Computed values

Crystal & Space group & Theory & Remark & Result \\
\hline
Mg3Lu & Pm-3m & DFT (LDA) & - & unit cell volume (4 atoms) 91.97 Å³ \\
Ni2Au & I4/mmm & HSE12 & doubtful: it relaxed to a cell whose proportions differ from the given one's by over 8% & unit-cell volume (6 atoms) 82.08 Å³ \\
NiFe & P2/m & MACE-MPA-0 (machine-learned potential) & - & conventional cell volume 91.42 Å³; number of formula units Z 4; volume per atom 11.43 Å³ \\
La16TbIr15O48 & P1 & r²SCANh & - & cell volume V (80 atoms) 1026 Å³ \\
1T-niobium diselenide & - & PBE+D3(BJ) & - & unit cell volume 61.98 Å³; number of formula units Z 1; volume per atom 20.66 Å³ \\
strontium hydroxide & Pnma & r²SCANh & - & unit cell volume (Z = 4) 231.8 Å³ \\
Hf2WSi2 & P4/mbm & DFT-r2SCAN & - & cell volume (10 atoms) 165.0 Å³; volume per atom 16.50 Å³ \\
TiCu3 & Pm-3m & TPSS & - & unit cell volume 52.42 Å³; number of atoms in the cell 4; volume per atom 13.11 Å³ \\
Cd5Mn2Fe8Ga6S28 & P1 & DFT-r2SCAN & - & unit cell volume 1095 Å³; number of formula units Z 1 \\
kagome CoSn & - & DFT-r2SCAN & - & cell volume V 102.8 Å³; number of atoms in the cell 6 \\
NiPtSi2 & P21/m & DFT-r2SCAN & - & unit cell volume (8 atoms) 108.2 Å³ \\
ordered HfSn0.5Si0.5O4 & Cmm2 & DFT-r2SCAN & - & unit cell volume 266.1 Å³; number of atoms in the cell 24; volume per atom 11.09 Å³ \\
Sr2CuAl & R3m & OFR2 & - & cell volume (hexagonal axes) 400.5 Å³; number of formula units Z 3 \\
Ba3SnO & Imma & DFT-HSE06 & - & cell volume 651.4 Å³; number of formula units Z 4; volume per atom 32.57 Å³ \\
ordered Ge0.75Si0.25 & P3m1 & BEEF-vdW & - & volume of the unit cell (8 atoms) 185.0 Å³ \\
3R-calcium disilicide & R-3m & MACE-MPA-0 (machine-learned potential) & - & conventional cell volume (hexagonal axes) 197.9 Å³; number of atoms in the cell 9 \\
Nb3SnS8 & R3m & PBE+D3(BJ) & - & conventional cell volume (hexagonal axes, Z = 3) 703.0 Å³; volume per atom 19.53 Å³ \\
AlGaN2 & P4/mmm & MACE-MPA-0 (machine-learned potential) & - & volume of the conventional unit cell 36.35 Å³; number of formula units Z 1 \\
Fe3Rh2Sn & P-3m1 & r²SCAN+rVV10 & - & unit cell volume (6 atoms) 83.88 Å³ \\
CuSeF & C2/m & r²SCAN+D3(BJ) & - & conventional cell volume (Z = 4) 194.8 Å³ \\
Mg5S3Se2 & Cm & DFT-PBEsol & - & cell volume V 478.5 Å³; number of atoms in the cell 20; volume per atom 23.93 Å³ \\
lanthanum oxyselenide & P-3m1 & DFT-PBE & - & volume of the unit cell 104.7 Å³; number of formula units Z 1; volume per atom 20.93 Å³ \\
K3NaS4O10 & Pm & r²SCAN+D3(BJ) & - & unit cell volume 286.1 Å³; number of formula units Z 1 \\
RbMgBO3 & P213 & DFT-HSE06 & - & unit cell volume 336.5 Å³; number of formula units Z 4 \\